Computed values

When Nb4Rh4AsP3 [Pm] is calculated with RPA@r2SCAN, the ΔE_mix vs. Pnma NbRhP and Pnma NbRhAs is 8.983 meV per atom.